1. Sr₂ZnP₂ (strontium zinc phosphide) in Cmc2₁, P-on-Zn antisite (P_Zn): r2SCAN+rVV10 with HSE06 band edges (remark: further charges may be stable) zero-phonon line for electron capture in charge state 0 0.93 eV, reorganisation energy λ for electron capture by a centre of charge 0 0.40 eV, mean phonon energy of the q → q − 1 electron-capture transition with q = 0 25 meV, lower bound on the HR factor for electron capture at charge 0 16.1, classical electron capture barrier ΔEb (initial charge 0) 0.17 eV, PL peak position for radiative electron capture by the 0 charge state 0.53 eV
2. indium orthoniobate in P2/c, In self-interstitial (Inᵢ): HSE06 zero-phonon transition energy for hole capture by the q = +2 defect 3.70 eV, relaxation energy for hole capture in charge state +2 0.95 eV, mean phonon energy ħω for hole capture at q = +2 79 meV, lower limit of the Huang-Rhys parameter for hole capture at q = +2 12.1, crossing-point barrier for nonradiative multiphonon hole capture by the center in charge state +2 1.99 eV, emission peak energy for radiative hole capture in charge state +2 2.75 eV
3. La₂WO₆ (lanthanum tungsten oxide) in Pmn2₁, La self-interstitial (Laᵢ): r2SCAN with HSE06 band edges (remark: further charges may be stable) zero-phonon transition energy for hole capture by the q = +2 defect 3.25 eV, relaxation energy for hole capture in charge state +2 0.96 eV, mean phonon energy ħω for hole capture at q = +2 71 meV, lower limit of the Huang-Rhys parameter for hole capture at q = +2 13.5, crossing-point barrier for nonradiative multiphonon hole capture by the center in charge state +2 1.38 eV, emission peak energy for radiative hole capture in charge state +2 2.29 eV
4. rhombohedral barium metatitanate, La replacing Ti (La_Ti): r2SCAN with HSE06 band edges (remark: further charges may be stable) zero-phonon line for electron capture in charge state 0 3.41 eV, reorganisation energy λ for electron capture by a centre of charge 0 1.18 eV, mean phonon energy of the q → q − 1 electron-capture transition with q = 0 52 meV, lower bound on the HR factor for electron capture at charge 0 22.8, classical electron capture barrier ΔEb (initial charge 0) 1.05 eV, PL peak position for radiative electron capture by the 0 charge state 2.23 eV